Computed values

We ran r2SCAN on CoGdBC in Cc (remark: doubtful) and found that its unit-cell volume is 207.9 Å³ and its number of formula units Z is 4.

When FeAgSe2 in R3m is calculated with r²SCAN+rVV10, the cell volume (hexagonal axes) is 285.1 Å³ and the number of formula units Z is 3.

When GaNiSb in R-3m is calculated with SCAN+rVV10, the cell volume (hexagonal axes, 18 atoms) is 314.4 Å³ and the volume per atom is 17.47 Å³.

When Cs4PdGa5 in I4mm is calculated with r2SCAN, the conventional cell volume is 640.4 Å³, the number of formula units Z is 2 and the volume per atom is 32.02 Å³.

When RuOsSi4 in Cmce is calculated with r2SCAN, the cell volume is 672.5 Å³, the number of atoms in the cell is 48 and the volume per atom is 14.01 Å³.

When ZnPb2SSe2 in Imm2 is calculated with r2SCAN, the conventional cell volume (Z = 2) is 297.7 Å³.

When GeSi2 in Cm is calculated with Tersoff (force field), the cell volume V (Z = 8) is 500.4 Å³.

We ran r2SCAN on LuMoGe in P4/nmm and found that its volume of the conventional unit cell is 112.9 Å³ and its number of formula units Z is 2.

We ran MACE-MPA-0 (machine-learned potential) on Pb2TeSe5 in C2/c and found that its unit cell volume is 965.1 Å³, its number of formula units Z is 4 and its volume per atom is 30.16 Å³.

When SrAu2O4 in I41/a is calculated with r2SCAN, the volume of the conventional unit cell (Z = 4) is 393.1 Å³ and the volume per atom is 14.04 Å³.

We ran r2SCAN on CoFe3MnAs4 in Cm and found that its cell volume V (18 atoms) is 265.5 Å³.

When tin(IV) selenide in Fdd2 is calculated with WC, the conventional cell volume (24 atoms) is 739.6 Å³.